First-principles data

Mo2TaTi (space group Fm-3m, #225) by EAM (force field) (remark: without LO-TO splitting) → ω_max(Γ) 243 cm^-1
Ho3ScO6 (space group R-3) by r2SCAN meta-GGA (remark: without LO-TO splitting) → ω_max(Γ) 647 cm^-1